- Mg2V2O7 [C2/m]: BLYP theoretical energy band gap 2.49 eV
- RhInSn2 [Cmcm]: DFT (r2SCAN) Rh 4d contribution to N(EF) in states per eV per Rh atom 0.52, In 5s contribution to N(EF) in states per eV per In atom 0.15, In 5p contribution to N(EF) in states per eV per In atom 0.15, Sn 5s contribution to N(EF) in states per eV per Sn atom 0.14, Sn 5p contribution to N(EF) in states per eV per Sn atom 0.15
- crystalline NbYC2 on amorphous ZrO2 with 7 O/nm² between them: DFT (r2SCAN) (remark: a learned potential made the glass; this method failed its lab check) effective work function (EWF) 3.885 eV
- TiPd4Au2 [C2/m]: DFT (r2SCAN) (remark: metallic, and in good metals electrons carry most of the heat) ratio of bulk to shear moduli (K/G) 3.54, longitudinal acoustic velocity 4.30 km/s, S-wave velocity VS 1.95 km/s, average acoustic velocity 2.19 km/s, θD 261 K, minimum lattice thermal conductivity 0.73 W m-1 K-1
- (0001) BaNi2V2O8 surface [R-3], top layer a half-occupied layer of Ba, then O: r2SCAN+U theoretical surface band gap 3.00 eV
- NiAg3Cu4 [P2/m]: SevenNet-0 (machine-learned potential) VRH shear modulus G 30.96 GPa, VRH Young's modulus 85.10 GPa, νH 0.374, isotropic aggregate VP 4.059 km/s, transverse sound velocity vt of the polycrystalline aggregate 1.819 km/s, elastic-constant Debye temperature TD 252.8 K
- PbB2HfO6 [R-3]: DFT (r2SCAN) atomic volume 12.3 Å³/atom
- 6H-SiC(000-1)–Ca5Sb3 interface: r2SCAN with HSE06 band edges (remark: this method failed its lab check) Schottky barrier height for electrons 2.10 eV, Schottky barrier height for holes 0.81 eV
- K2NiF4-type Sr2TiO4: DFT (r2SCAN) Fröhlich coupling constant α for electrons 2.61, polaron binding energy for electrons 204 meV, hole polaron coupling constant (Froehlich alpha) 3.71, E_bind of the hole polaron 299 meV, polaron mass for holes 4.9 m0, effective LO phonon energy ħω_LO 76 meV
- Tl2WBr4Cl2 [C2/m]: r2SCAN+U+rVV10 hole effective mass at 5° from the normal to the bc plane 0.84 m0, effective hole mass along a direction tilted 5° from the c axis 2.3 m0, hole effective mass along [010] 9.8 m0
- LiSbO2 [Pbcn]: hybrid DFT (HSE06) theoretical energy band gap 4.13 eV
- Zn2TeSe [P3m1]: r2SCAN and r2SCAN+rVV10 max. EO coefficient rij 3.41 pm/V, max. electro-optic FOM (n³r) 65.7 pm/V, maximum electro-optic figure of merit n³r/ε (ε along the field) 6.50 pm/V
- Mg4CuZn [I422]: DFT (r2SCAN) per-atom electron population of the occupied Cu(3d) states 9.9, Cu 3d-band center vs. EF (occupied states) -3.39 eV, per-atom electron population of the occupied Zn(3d) states 10, Zn 3d-band center vs. EF (occupied states) -7.75 eV
- YPS [P4/nmm]: DFT (r2SCAN) per-atom electron population of the occupied Y(4d) states 1.9, per-atom electron population of the occupied P(3p) states 3.5, per-atom electron population of the occupied S(3p) states 4.7, S 3p-band center vs. EF (occupied states) -2.68 eV
- (10-11) In2Te3 surface [R-3c], 6.1 Å thick film: hybrid DFT (HSE06) surface EA 4.46 eV
- La2Zn3Al6 [P-62m]: DFT (r2SCAN) stiffness matrix element C11 172 GPa, stiffness matrix element C12 35.7 GPa, stiffness matrix element C13 31.9 GPa, stiffness matrix element C33 153 GPa, stiffness matrix element C44 59.6 GPa